Q: What does rigid-ion Morse (force field) give for ordered CaSi0.5Ge0.5O3 [Fm-3m] (remark: doubtful: the cell and its end members may not have kept one structure)?
A: The energy relative to the composition-weighted average of CaSiO3 and CaGeO3 in their Pm-3m forms is 1.750 meV atom⁻¹.